Computed values

Cd2Sn2AsP3 (space group C2), temperature: 900, bands: hse06, doping: 19; Boltzmann transport at a constant relaxation time (r²SCAN's bands fitted to HSE06's, with spin-orbit coupling); Seebeck coefficient at 900 K and an electron concentration of 10¹⁹ cm⁻³ in the constant relaxation time approximation: -147 μV/K; m*_cond (10¹⁹ electrons/cm³, 900 K): 0.12 m_0; Nv*K* for 10¹⁹ electrons/cm³ at T = 900 K: 0.7; peak thermoelectric power factor (PF) for electrons at 900 K with a constant relaxation time of 10 fs: 5.1 μW/(cm K²); peak thermoelectric power factor (PF) for electrons along the most favorable axis at 900 K with a constant relaxation time of 10 fs: 5.2 μW/(cm K²); thermoelectric power factor (PF) anisotropy ratio, best/worst axis, with electron doping optimized for the best axis (T = 900 K): 1.0